Computed values

Formula & Symmetry & Theory & Calculated band gap [eV] \\
\hline
antiperovskite La$_3$InN & Pm-3m & r2SCAN+rVV10 & 0.0 \\